Calculated properties

Compound  Symmetry  System  Theory  Remark  Result
rhombohedral CaIn4MgS8  R3m, No. 160  at 600 K  r2SCAN  -  third-order force as a percentage of the second-order force for classical thermal displacements 29; percent 4-phonon contribution to τ⁻¹ of heat-carrying phonons 17; percentage contribution of tunneling to thermal conductivity 34
tetragonal BN2Na2Rb  I4/mmm, No. 139  -  r2SCAN  -  density of states effective mass for electrons 0.41 m₀; NC (300 K) 6.7e+18 cm^-3; CB1–CB2 separation 1.65 eV; hole effective mass 2.7 m₀; density of states effective mass of holes 8.2 m₀; 300 K effective density of valence-band states NV 5.9e+20 cm^-3
trigonal Br2Cl4Ge3  P-3m1, No. 164  on the lattice of Sn3Cl4Br2  LDA  -  harmonic average of the effective mass of holes over crystal directions 1.713 m₀
Y2CoRhO6  P21/c  -  r²SCAN+U  -  B/G ratio 2.31; P-wave velocity VP 7.13 km/s; shear wave velocity 3.74 km/s; average elastic wave velocity vm 4.18 km/s; Debye temperature θD 563 K; κL,min 1.7 W/mK
BaAl2(P2O7)2  P-1  Cl on O's site, site 2i at 0.07 0.68 0.26  r²SCAN with HSE06 band edges  -  zero-phonon line for electron capture in charge state 0 3.90 eV; relaxation energy for electron capture in charge state 0 2.29 eV; avg. phonon energy (e⁻ capture at q = 0) 61 meV; classical electron capture barrier for charge state 0 0.28 eV; luminescence band maximum for radiative capture of an electron by the defect with charge 0 1.60 eV; emission linewidth at 300 K for electron capture by the 0 charge state 0.97 eV
monoclinic C6F4I2  P2_1/c, No. 14  -  r²SCAN+rVV10  -  effective mass of electrons in the [10−1] direction 0.56 m₀; electron effective mass along [010] 2.2 m₀; electron effective mass at 6° from [101] 2.5 m₀
trigonal In2S3SeY2  P3m1, No. 156  -  r²SCAN+rVV10  -  shear modulus 25.2 GPa; Young's modulus of elasticity 63.8 GPa; Poisson's ratio σ 0.27; density 4.66 g/cm3; bulk modulus B 45.6 GPa; universal anisotropy index (5G_V/GR + KV/KR − 6) 0.07
tetragonal CrO6RuSn  P4_2nm, No. 102  at 300 K  r²SCAN+U  -  phonon frequency at 50% of cumulative κ_lat (grain size 100 nm) 113 cm^-1; phonon frequency at 90% of cumulative κ_lat (grain size 100 nm) 254 cm^-1
La5PtGa2  Pbam  -  r2SCAN  -  density of states at the Fermi level with spin-orbit coupling 1.04 per eV per atom
scheelite scandium vanadate  -  N at the O position (N_O)  r²SCAN with HSE06 band edges  further charges may be stable  emission linewidth at 300 K for electron capture by the 0 charge state 0.64 eV
triclinic Cl8Fe2KV  P-1, No. 2  -  r²SCAN+U+rVV10 shifted to the HSE06 gap  -  calculated absorption edge offset above Eg 0.01 eV; direct absorption onset at α = 10 μm⁻¹ 4.54 eV; direct absorption coefficient at 589 nm 2.8 per μm; maximum theoretical PV efficiency for a 0.5-micrometer-thick absorber (direct absorption only) 14.1 %
monoclinic BrCl2La  P2_1/m, No. 11  -  r²SCAN + SOC  -  valence-band spin-orbit splitting ΔSO 0.41 eV; valence-band spin splitting Δv 0.00 meV; k-linear spin-splitting coefficient of the valence band 0.00 eV Å; CB spin splitting 0.00 meV; conduction-band spin-splitting coefficient α 0.00 eV Å